Formula  Symmetry  Case  Method  Remark  Zero-phonon line (ZPL) for hole capture at q = +1 [eV]  dFC (hole capture, initial charge state +1) [eV]  Mean phonon energy Eph for capture of a hole by the +1 charge state [meV]  Lower bound on the Huang–Rhys factor S for hole capture in charge state +1  Classical activation barrier to radiationless hole capture at a centre of charge +1 [eV]  Emission peak energy for radiative hole capture in charge state +1 [eV]
BeZnSi2P4  I-4  Si on Be's site  r2SCAN with HSE06 band edges  further charges may be stable  1.40  0.25  43  5.7  1.34  1.15